With r2SCAN, we obtain for Pd7ZnBi2As2 in C2/m a real part of the dielectric function at 633 nm of -14 and an Im(ε) at 633 nm of 21.
Calculations on PdCo₂AsTe in P2₁/m with PBEsol+DMFT yield a calculated energy gap of 0.00 eV.
Calculations on a La substitutional on Ba in Ba₂TiSnO₆ in Fm3̄m with HSE06 (remark: further charges may be stable) yield a (0/+1) defect level above the top of the valence band of 3.81 eV and a (0/+1) defect level below the bottom of the conduction band of 0.68 eV.
Calculations on Tl2PO3 in Pbca with r2SCAN yield a thallium 6s occupation number per atom of 1.7, a band center ε_6s − E_VBM of occupied Tl states of -3.32 eV, a thallium 6p occupation number per atom of 0.7, a band center ε_6p − E_VBM of occupied Tl states of -3.42 eV, a phosphorus 3p occupation number per atom of 1.5 and a band center ε_3p − E_VBM of occupied P states of -5.54 eV.
With r2SCAN, we obtain for the (100) surface of GeSi7 in P-43m (ending in GeSi over 2 Si, from the bulk band edges) a surface electron affinity (EA) of 4.42 eV.
With r2SCAN, we obtain for TaRe in Pm3̄m (in the unit cell of TaMn) a mean distance to the closest neighbouring atom of 2.640 Å and a Re-site bond length averaged over the 8 nearest neighbours of 2.640 Å.
Calculations on Cs₂AcBiS₄ in P2/m with r2SCAN+rVV10 yield a cesium 5p occupation number per atom of 5.9, a band center ε_5p − E_VBM of occupied Cs states of -7.94 eV, a bismuth 6s occupation number per atom of 2.0, a band center ε_6s − E_VBM of occupied Bi states of -9.44 eV, a bismuth 6p occupation number per atom of 2.1 and an actinium 6d occupation number per atom of 1.8.
Calculations on LiNbO3-type MgSnO₃ with HSE06 yield a magnetic moment per atom of 0.00 μB/atom.
With PBEsol+SOC, we obtain for CaRh₂O₆ in P3̄1m a magnetic moment per atom of 0.21 μB/atom.
Calculations on Y12Ni6Ag in Im-3 with r2SCAN yield a number of interstitial electrons per formula unit of 1.32.
Calculations on LaCu₂(101̄0) (P6/mmm) on a TiPtGe(110) (F4̄3m) substrate with r2SCAN+rVV10 (remark: this method failed a lab check: work of separation) yield a work per unit area to separate the interface into two free surfaces of 3.30 J/m2.
Calculations on CrRu₄Al₃ in P4/mmm with r2SCAN yield a volume of 13.2 Å^3/atom.
With r2SCAN, we obtain for Y₆SiS₅ in C2/m an incompressibility of 90 GPa.
With r2SCAN+rVV10 with HSE06 band edges, we obtain for BaAgP(112̄0) (P6₃/mmc) deposited on BaF₂(111) (Fm3̄m), coincidence cell 2 a VBM of BaAgP relative to BaF₂ of 5.85 eV and a CBM of BaAgP relative to BaF₂ of -2.25 eV.
Calculations on LaAg₅F₈ in I4̄m2 with r2SCAN + spin-orbit coupling (remark: The undoped crystal's own electrons and holes change the coefficient by 10 μV/K or more up to 10¹⁹ per cm³ at 900 K, and the second set's often at heavier doping and lower temperature too. Those values hang on the gap, and on giving electrons and holes the same relaxation time. r2SCAN usually makes a gap too narrow. HSE06 gives these bands a gap of 2.62 eV; The holes are so heavy that they may hop rather than move in bands, which the calculation assumes) yield an intrinsic electrical conductivity in the a direction divided by the relaxation time at 900 K of 0.0076 ×10¹⁸ per Ω m s and an intrinsic c-axis conductivity normalised by the relaxation time τ at 900 K of 0.0095 ×10¹⁸ per Ω m s.
Calculations on Pd8Al in I4/mmm with r2SCAN yield a reflectivity (450 nm) of 62 %, a reflectivity (550 nm) of 67 %, a reflectivity (633 nm) of 70 % and a reflectivity (650 nm) of 71 %.
Calculations on BaNi₅Ga₃ in Cmcm with r2SCAN yield a D(EF) of 0.44 per eV per atom.
With HSE06 + spin-orbit coupling, we obtain for electron carriers in CaAg₄F₆ in P1 a thermoelectric power (TEP) at 600 K with doping of 1e+18 per cubic centimetre of -511 μV/K, a thermoelectric power (TEP) at 600 K with doping of 1e+19 per cubic centimetre of -315 μV/K and a thermoelectric power (TEP) at 600 K with doping of 1e+20 per cubic centimetre of -137 μV/K.
Calculations on amorphous HfSiO₄/4H-SiC with r2SCAN with hybrid band edges (remark: a learned potential made the glass) yield a valence-band offset ΔEv (barrier for holes from 4H-SiC into HfSiO₄) of 2.86 eV.
Calculations on the (001) surface of InSe2 in C2/m with r2SCAN+rVV10 yield an E_vac − E_VBM of 5.90 eV.
Calculations on Hf₂MoFe₃ in R3̄m with r2SCAN yield a maximum spin moment within an atomic sphere of 2.44 Bohr magnetons.
With r2SCAN, we obtain for LaCuO₃ in Ama2 (evaluated at temperature T = 300 K) a cubic-to-harmonic force ratio in percent at classical thermal displacements of 15, a percentage of the inverse lifetime of heat-carrying phonons due to four-phonon collisions of 3 and a wave-like tunneling share of κL in percent of 2.
Calculations on Co₅NiCu in I4mm with HSE06 yield an electronic DOS in a window of about ±0.2 eV centered on the Fermi energy of 0.366 states/eV per atom, a spin polarization ratio near the Fermi energy of -50.00 % and a largest local spin magnetic moment μ_spin of 2.106 Bohr magnetons.
With HSE06, we obtain for S on Si's site in amorphous SiO2 (mean over sites) (remark: this method failed its lab check; a learned potential made the glass; HSE06 spreads holes too much in silica) a (+1/+2) defect level above the top of the valence band of 2.97 eV, a (+1/+2) defect level below the bottom of the conduction band of 4.52 eV, a (0/+1) defect level above the top of the valence band of 2.14 eV, a (0/+1) defect level below the bottom of the conduction band of 5.35 eV, a (-1/0) defect level above the top of the valence band of 5.65 eV and a (-1/0) defect level below the bottom of the conduction band of 1.85 eV.
Calculations on GeTe2 in I-42d with r2SCAN+rVV10 and r2SCAN yield a Raman shift of the strongest line of 125 1/cm, an area fraction of the most intense Raman line in per cent of 77, a Raman efficiency (strongest line) of 77000 ×10⁻⁹ per cm per sr, a spectrally integrated Raman efficiency (all bands) of 100000 ×10⁻⁹ per cm per sr and a mean optical dielectric constant of 10.90.
Calculations on PbTa2V2O11 in R-3m with HSE06 yield a high-frequency dielectric constant of 4.18, a refraction index of 2.05, a birefringence of 0.076, a sub-bandgap reflectance of 0.118 and an αel of 29.7 Å³ per formula unit.
With r2SCAN+U, we obtain for Ba₂TaWO₆ in Fm3̄m (evaluated at temperature T = 300 K) a phonon thermal conductivity of 10 W/m·K, an isotope-pure lattice thermal conductivity (LTC) of 10 W/m·K, a κL at 100 nm grain size of 7.0 W/m·K, a lattice thermal diffusivity (D_lat) of 4.2 mm²/s, an isochoric heat capacity per unit volume of 2.43 MJ/(m³ K) and a Cv-weighted anharmonic phonon linewidth as % of frequency of 1.4.
Calculations on CaBi2MnO6 in R3 with r2SCAN+U yield a stiffness coefficient c11 of 170 GPa, a stiffness coefficient c12 of 129 GPa, a stiffness coefficient c13 of 55.5 GPa, a stiffness coefficient c33 of 123 GPa, a stiffness coefficient c44 of 37.1 GPa and a stiffness coefficient c14 of -12.9 GPa.
Calculations on BiTa(P2O7)2 in P21/c with r2SCAN shifted to the HSE06 gap yield a static refractive index n(0) of 1.69, a high-frequency dielectric constant of 2.84, a real refractive index (589 nm) of 1.71, an optical anisotropy Δn in the long-wavelength limit of 0.039, a birefringence at 589 nm of 0.045 and a νd of 35.
With r2SCAN, we obtain for Y2GaSiI2 in P3m1 an incompressibility of 24 GPa.
Calculations on HfPtPdCu in I4̄m2 (+0.8% (001) biaxial strain) with r2SCAN yield a lowest zone-centre optic mode frequency (negative when imaginary) of 121.2 1/cm.
Calculations on Pb on Bi's site in Bi2S6O21 in P-1 (site 2i at 0.08 0.09 0.26) with r2SCAN with HSE06 band edges (remark: further charges may be stable) yield a ZPL position for electron capture by a center of charge 0 of 4.14 eV, a relaxation energy E_rel (electron capture, initial charge 0) of 1.58 eV, an average vibrational quantum for electron capture by a centre of charge 0 of 79 meV, a classical nonradiative multiphonon (NMP) barrier for electron capture in charge state 0 of 1.04 eV, an Eem (radiative e⁻ capture, initial charge 0) of 2.56 eV and a luminescence band width at 300 K for capture of an electron by the defect with charge 0 of 0.87 eV.